DFT results

| formula | symmetry | method | remark | B/G | longitudinal sound velocity vL [km/s] | transverse elastic wave velocity vt [km/s] | average sound speed v_avg [km/s] | ΘD [K] | κL,min [W/(m K)] |
|---|---|---|---|---|---|---|---|---|---|
| Pt6Mg5Y | P2/m, monoclinic | r²SCAN | metallic, and in good metals electrons carry most of the heat | 2.34 | 4.21 | 2.20 | 2.46 | 287 | 0.74 |